First-principles data

EAM (force field) run on Fe₃Ni₂ (space group I4/mmm) finished: cell volume (Z = 2) = 114.2 Å³, volume per atom = 11.42 Å³